First-principles data

GGA-PBEsol gives CRhV$_2$ (space group R$\bar{3}$m) a mean ρ$_0$ × λ over crystal directions of 7.251 10⁻¹⁶ Ω m², an in-plane ρ$_0$ × λ (⊥ c) of 5.576 10⁻¹⁶ Ω m², a ρλ along the c-axis of 18.17 10⁻¹⁶ Ω m², a Hill-averaged Poisson ratio of 0.298, a longitudinal wave velocity of the polycrystalline aggregate of 7.258 km s⁻¹ and a speed of sound (shear waves, polycrystal) of 3.892 km s⁻¹. GGA-PBEsol gives HfInZr (space group I4mm) a mean ρ$_0$ × λ over crystal directions of 9.834 10⁻¹⁶ Ω m², an in-plane ρ$_0$ × λ (⊥ c) of 8.222 10⁻¹⁶ Ω m², a ρλ along the c-axis of 16.18 10⁻¹⁶ Ω m², a Hill-averaged Poisson ratio of 0.315, a longitudinal wave velocity of the polycrystalline aggregate of 4.027 km s⁻¹ and a speed of sound (shear waves, polycrystal) of 2.093 km s⁻¹.